Q: What does PBE+D3 give for Ag2In2GeSe6 (space group Cc)?
A: The cell volume is 1133 Å³ and the number of atoms in the cell is 44.

Q: What does LDA give for wurtzite GaP?
A: The unit cell volume (Z = 2) is 80.24 Å³.